* amorphous Co83P17: DFT (r2SCAN) (remark: a learned potential made the glass; this method failed its lab check) vibrational thermal conductivity at 300 K 0.91 W/(m K)